Calculations on Na6Zn(SO4)4·2H2O (P-1) with r2SCAN+SOC yield a SOC-induced valence-band spin splitting of 0.00 meV, a linear-in-k valence-band spin-splitting parameter of 0.00 eV Å, a spin-splitting energy ΔE (CB) of 0.00 meV and a spin-splitting strength α in the conduction band of 0.00 eV Å. Calculations on CaMg2Sn2Sr (P3m1) with r2SCAN yield a K0 of 39 GPa.